CoMn5O12 in C2/m
functional: r²SCAN+U+rVV10
bulk/shear modulus ratio: 1.52
v_l: 5.62 km/s
transverse speed of sound: 3.33 km/s
v_m: 3.69 km/s
Debye temperature θ_D: 504 K
amorphous limit of the lattice thermal conductivity: 1.4 W/m-K

Al6IrRh5 in Cmmm
functional: r²SCAN
remark: metallic, and in good metals electrons carry most of the heat
bulk/shear modulus ratio: 1.93
v_l: 6.41 km/s
transverse speed of sound: 3.55 km/s
v_m: 3.95 km/s
Debye temperature θ_D: 497 K
amorphous limit of the lattice thermal conductivity: 1.3 W/m-K

CoNi2O6Te in R3
functional: r²SCAN+U
bulk/shear modulus ratio: 2.30
v_l: 6.66 km/s
transverse speed of sound: 3.49 km/s
v_m: 3.90 km/s
Debye temperature θ_D: 530 K
amorphous limit of the lattice thermal conductivity: 1.6 W/m-K

CaRh2Sn2 in I4/mmm
functional: r²SCAN
remark: metallic, and in good metals electrons carry most of the heat
bulk/shear modulus ratio: 2.64
v_l: 4.32 km/s
transverse speed of sound: 2.17 km/s
v_m: 2.43 km/s
Debye temperature θ_D: 259 K
amorphous limit of the lattice thermal conductivity: 0.62 W/m-K

CIn4N3Ti8 in P-3m1
functional: r²SCAN
remark: metallic, and in good metals electrons carry most of the heat
bulk/shear modulus ratio: 1.53
v_l: 6.49 km/s
transverse speed of sound: 3.84 km/s
v_m: 4.25 km/s
Debye temperature θ_D: 519 K
amorphous limit of the lattice thermal conductivity: 1.3 W/m-K

InP4N7 in Pmn21
functional: r²SCAN
bulk/shear modulus ratio: 1.22
v_l: 7.94 km/s
transverse speed of sound: 4.97 km/s
v_m: 5.47 km/s
Debye temperature θ_D: 714 K
amorphous limit of the lattice thermal conductivity: 1.9 W/m-K

Cu2Rh4Sr3 in C2/m
functional: r²SCAN
remark: metallic, and in good metals electrons carry most of the heat
bulk/shear modulus ratio: 2.63
v_l: 4.16 km/s
transverse speed of sound: 2.09 km/s
v_m: 2.34 km/s
Debye temperature θ_D: 250 K
amorphous limit of the lattice thermal conductivity: 0.60 W/m-K

CoIn5Tm in P4/mmm
functional: r²SCAN
remark: metallic, and in good metals electrons carry most of the heat
bulk/shear modulus ratio: 2.00
v_l: 3.86 km/s
transverse speed of sound: 2.12 km/s
v_m: 2.36 km/s
Debye temperature θ_D: 252 K
amorphous limit of the lattice thermal conductivity: 0.58 W/m-K

La4Bi2SbTe in P2/m
functional: r²SCAN+rVV10
remark: metallic, and in good metals electrons carry most of the heat
bulk/shear modulus ratio: 1.78
v_l: 3.70 km/s
transverse speed of sound: 2.10 km/s
v_m: 2.33 km/s
Debye temperature θ_D: 212 K
amorphous limit of the lattice thermal conductivity: 0.41 W/m-K

SrGa2Te2Se2 in Cccm
functional: r²SCAN+rVV10
bulk/shear modulus ratio: 1.70
v_l: 3.34 km/s
transverse speed of sound: 1.92 km/s
v_m: 2.13 km/s
Debye temperature θ_D: 204 K
amorphous limit of the lattice thermal conductivity: 0.41 W/m-K

AlCs2H6Li in P-3m1
functional: r²SCAN
bulk/shear modulus ratio: 1.47
v_l: 3.46 km/s
transverse speed of sound: 2.07 km/s
v_m: 2.29 km/s
Debye temperature θ_D: 269 K
amorphous limit of the lattice thermal conductivity: 0.66 W/m-K

CuLa2Pd3 in Pmm2
functional: r²SCAN
remark: metallic, and in good metals electrons carry most of the heat
bulk/shear modulus ratio: 5.31
v_l: 3.61 km/s
transverse speed of sound: 1.40 km/s
v_m: 1.59 km/s
Debye temperature θ_D: 169 K
amorphous limit of the lattice thermal conductivity: 0.45 W/m-K

As2Rh9Sn3Y3 in P-62m
functional: r²SCAN
remark: metallic, and in good metals electrons carry most of the heat
bulk/shear modulus ratio: 2.39
v_l: 5.14 km/s
transverse speed of sound: 2.66 km/s
v_m: 2.98 km/s
Debye temperature θ_D: 343 K
amorphous limit of the lattice thermal conductivity: 0.87 W/m-K

Mg2IrGe2 in C2/m
functional: r²SCAN
remark: metallic, and in good metals electrons carry most of the heat
bulk/shear modulus ratio: 2.66
v_l: 4.40 km/s
transverse speed of sound: 2.20 km/s
v_m: 2.47 km/s
Debye temperature θ_D: 281 K
amorphous limit of the lattice thermal conductivity: 0.72 W/m-K

O2PtRb in Cmcm
functional: r²SCAN
bulk/shear modulus ratio: 2.38
v_l: 2.95 km/s
transverse speed of sound: 1.53 km/s
v_m: 1.71 km/s
Debye temperature θ_D: 182 K
amorphous limit of the lattice thermal conductivity: 0.43 W/m-K

V9S8 in P1
functional: r²SCAN
bulk/shear modulus ratio: 1.35
v_l: 5.53 km/s
transverse speed of sound: 3.37 km/s
v_m: 3.73 km/s
Debye temperature θ_D: 436 K
amorphous limit of the lattice thermal conductivity: 1.1 W/m-K

TiSe3 (titanium triselenide) in P2_1/m
functional: r²SCAN+rVV10
bulk/shear modulus ratio: 1.69
v_l: 3.56 km/s
transverse speed of sound: 2.05 km/s
v_m: 2.27 km/s
Debye temperature θ_D: 243 K
amorphous limit of the lattice thermal conductivity: 0.55 W/m-K

Ga2NiTa6 in P-62m
functional: r²SCAN
remark: metallic, and in good metals electrons carry most of the heat
bulk/shear modulus ratio: 2.02
v_l: 4.91 km/s
transverse speed of sound: 2.68 km/s
v_m: 2.99 km/s
Debye temperature θ_D: 350 K
amorphous limit of the lattice thermal conductivity: 0.88 W/m-K

BaCaV2O7 in Pnma
functional: r²SCAN
bulk/shear modulus ratio: 2.35
v_l: 4.70 km/s
transverse speed of sound: 2.45 km/s
v_m: 2.74 km/s
Debye temperature θ_D: 330 K
amorphous limit of the lattice thermal conductivity: 0.87 W/m-K

Sr2LaCu3O7 in Pmmm
functional: r²SCAN
remark: metallic, and in good metals electrons carry most of the heat
bulk/shear modulus ratio: 2.41
v_l: 5.84 km/s
transverse speed of sound: 3.02 km/s
v_m: 3.38 km/s
Debye temperature θ_D: 428 K
amorphous limit of the lattice thermal conductivity: 1.2 W/m-K

Ni3Sc8 in C2/m
functional: r²SCAN
remark: metallic, and in good metals electrons carry most of the heat
bulk/shear modulus ratio: 2.45
v_l: 5.38 km/s
transverse speed of sound: 2.76 km/s
v_m: 3.09 km/s
Debye temperature θ_D: 342 K
amorphous limit of the lattice thermal conductivity: 0.84 W/m-K

CdZnSi2As4 in I-4
functional: r²SCAN
bulk/shear modulus ratio: 1.77
v_l: 5.09 km/s
transverse speed of sound: 2.89 km/s
v_m: 3.21 km/s
Debye temperature θ_D: 338 K
amorphous limit of the lattice thermal conductivity: 0.75 W/m-K

BaBi4Mg5 in P-3m1
functional: r²SCAN+rVV10
bulk/shear modulus ratio: 2.13
v_l: 3.28 km/s
transverse speed of sound: 1.76 km/s
v_m: 1.97 km/s
Debye temperature θ_D: 187 K
amorphous limit of the lattice thermal conductivity: 0.39 W/m-K

Au3SZr5 in P6_3/mcm
functional: r²SCAN
remark: metallic, and in good metals electrons carry most of the heat
bulk/shear modulus ratio: 2.57
v_l: 4.56 km/s
transverse speed of sound: 2.31 km/s
v_m: 2.59 km/s
Debye temperature θ_D: 286 K
amorphous limit of the lattice thermal conductivity: 0.70 W/m-K

AgCr3O8 in C2/m
functional: r²SCAN+U
bulk/shear modulus ratio: 1.82
v_l: 4.76 km/s
transverse speed of sound: 2.68 km/s
v_m: 2.98 km/s
Debye temperature θ_D: 375 K
amorphous limit of the lattice thermal conductivity: 1.0 W/m-K

Ca2MgPt3 in R-3m
functional: r²SCAN
remark: metallic, and in good metals electrons carry most of the heat
bulk/shear modulus ratio: 2.38
v_l: 4.10 km/s
transverse speed of sound: 2.13 km/s
v_m: 2.38 km/s
Debye temperature θ_D: 265 K
amorphous limit of the lattice thermal conductivity: 0.65 W/m-K

NaAl(SO4)2 in C2/m
functional: r²SCAN
bulk/shear modulus ratio: 1.36
v_l: 5.93 km/s
transverse speed of sound: 3.62 km/s
v_m: 3.99 km/s
Debye temperature θ_D: 525 K
amorphous limit of the lattice thermal conductivity: 1.4 W/m-K

GePdTi in Pnma
functional: r²SCAN
remark: metallic, and in good metals electrons carry most of the heat
bulk/shear modulus ratio: 2.18
v_l: 5.72 km/s
transverse speed of sound: 3.05 km/s
v_m: 3.41 km/s
Debye temperature θ_D: 407 K
amorphous limit of the lattice thermal conductivity: 1.1 W/m-K

As3Ir4La2P in P-4m2
functional: r²SCAN
remark: metallic, and in good metals electrons carry most of the heat
bulk/shear modulus ratio: 2.24
v_l: 4.75 km/s
transverse speed of sound: 2.51 km/s
v_m: 2.81 km/s
Debye temperature θ_D: 317 K
amorphous limit of the lattice thermal conductivity: 0.78 W/m-K

Ge3La2Ni in Fmmm
functional: r²SCAN
remark: metallic, and in good metals electrons carry most of the heat
bulk/shear modulus ratio: 1.54
v_l: 4.87 km/s
transverse speed of sound: 2.87 km/s
v_m: 3.18 km/s
Debye temperature θ_D: 337 K
amorphous limit of the lattice thermal conductivity: 0.75 W/m-K

Ba2CuO2Se in P4/mmm
functional: r²SCAN
bulk/shear modulus ratio: 1.73
v_l: 4.45 km/s
transverse speed of sound: 2.54 km/s
v_m: 2.82 km/s
Debye temperature θ_D: 309 K
amorphous limit of the lattice thermal conductivity: 0.72 W/m-K

AlY5Zn4 in P4/mmm
functional: r²SCAN
remark: metallic, and in good metals electrons carry most of the heat
bulk/shear modulus ratio: 1.62
v_l: 4.75 km/s
transverse speed of sound: 2.77 km/s
v_m: 3.07 km/s
Debye temperature θ_D: 322 K
amorphous limit of the lattice thermal conductivity: 0.71 W/m-K